DFT results

Q: What does SevenNet-0 (machine-learned potential) give for Y2GeSiO7 (Cm)?
A: The volume of the conventional unit cell is 308.0 Å³ and the number of formula units Z is 2.

Q: What does PET-MAD-S 1.6+D3(BJ) (machine-learned potential) give for phase III potassium nitrate?
A: The unit cell volume (hexagonal axes, Z = 3) is 216.1 Å³.

Q: What does SevenNet-l3i5 (machine-learned potential) give for Rh3W (P63/mmc, no. 194)?
A: The unit cell volume (Z = 2) is 116.1 Å³.

Q: What does DFT-r2SCAN give for Hf3NbN4 (C2/c)?
A: The cell volume (32 atoms) is 362.8 Å³.

Task: estimate the DFT-r2SCAN result for D019 GaTi3 (P63/mmc, no. 194).
Answer: unit-cell volume (8 atoms) 129.3 Å³

Q: What does DFT-r2SCAN give for rock-salt scandium phosphide (Fm-3m, no. 225)?
A: The volume of the unit cell is 150.9 Å³ and the number of atoms in the cell is 8.

Q: What does DFT-PBEsol give for Be30La2Si3 (P-6, no. 174)?
A: The cell volume V (Z = 1) is 355.2 Å³.

Q: What does DFT-r2SCAN give for AlB6Ga2 (R-3m, no. 166)?
A: The unit cell volume (hexagonal axes, Z = 3) is 244.5 Å³.